Calculated properties

At the derived from VASP (r²SCAN) and from the RPA on formation and cohesion (on r²SCAN's orbitals) level, cesium ruthenium arsenide (CsRu2As2) (space group I4/mmm) shows an excess of the RPA's formation energy over the functional's of 0.08 eV per atom.